{"formula": "SrLaYAg", "sg": "P4mm", "case": "on the lattice of CaLaYAg", "xc": "LDA", "N(E) within ~0.2 eV of E_F [states/eV per atom]": 0.980}
{"formula": "tetragonal Sn4PtCo", "sg": "P4/mmm, No. 123", "xc": "r²SCAN", "cell volume per atom [Å^3/atom]": 21}
{"formula": "K5TlF8", "sg": "I-4", "xc": "r²SCAN", "formation energy per atom [eV atom⁻¹]": -2.7}
{"formula": "rhombohedral Au5W", "sg": "R32, No. 155", "xc": "r²SCAN", "D_calc [g/cm^3]": 18.88, "mean nearest-neighbour (NN) spacing [angstrom]": 2.813, "lattice parameter a [angstrom]": 4.902, "cell parameter along the c axis [angstrom]": 14.82, "average Au-site bond length (12 nearest neighbors) [angstrom]": 2.897}
{"formula": "Na3Y2PuSe6", "sg": "C2/m", "xc": "r²SCAN+rVV10 shifted to the HSE06 gap", "calculated absorption onset energy minus bandgap [eV]": 0.38, "optical absorption edge at 10 μm⁻¹ (direct transitions only) [eV]": 3.80, "589 nm absorption coefficient due to k-conserving transitions [per μm]": 0.00, "ideal PCE at 0.5 μm absorber thickness (direct transitions only) [%]": 4.3}
{"formula": "hexagonal NbNaSe2", "sg": "P63/mmc, No. 194", "case": "temp. 300 K", "xc": "r²SCAN", "frequency ω at which the normalized cumulative κ_L of 100 nm grains reaches 50% [1/cm]": 102, "frequency ω at which the normalized cumulative κ_L of 100 nm grains reaches 90% [1/cm]": 176}
{"formula": "double perovskite ScKRb2F6", "sg": "Fm-3m, No. 225", "xc": "r²SCAN", "bulk modulus K [GPa]": 39}
{"formula": "KCaAlTe3", "sg": "Cmcm", "xc": "r²SCAN+rVV10", "ΔE_hull [meV/atom]": 35, "cohesive energy per atom [eV atom⁻¹]": 3.64, "D_calc [g/cm^3]": 3.97, "E_form (SOC) [eV atom⁻¹]": -1.234}